First-principles data

At the DFT-PBEsol level, Sc2Te2Se (space group Cc) shows a unit cell volume of 544.8 Å³ and a number of formula units Z of 4.

According to DFT (LDA), AlNb2B6 (space group P6/mmm) has a cell volume V of 77.71 Å³, a number of formula units Z of 1 and a volume per atom of 8.635 Å³.

According to DFT-PBE, Er6Ni2Ga (space group Immm) has a volume of the conventional unit cell (Z = 4) of 853.2 Å³ and a volume per atom of 23.70 Å³.

At the DFT-PBEsol level, ordered Hg0.4Zn0.6S (space group R3m) shows a cell volume V (hexagonal axes) of 645.4 Å³ and a number of atoms in the cell of 30.

At the DFT-r2SCAN level, YCo3Ni2 (space group P6/mmm) shows a volume of the unit cell of 81.72 Å³ and a number of atoms in the cell of 6.

According to DFT-PBE, LiBeAs (space group P4/nmm) has a volume of the unit cell of 87.59 Å³ and a number of formula units Z of 2.

At the r²SCAN+rVV10 level, Tl2SrHgBr6 (space group R3) shows a unit cell volume (hexagonal axes, 30 atoms) of 1046 Å³.

At the DFT-PBEsol level, RbY(TeO3)2 (space group Pnma) shows a cell volume V of 710.8 Å³ and a number of formula units Z of 4.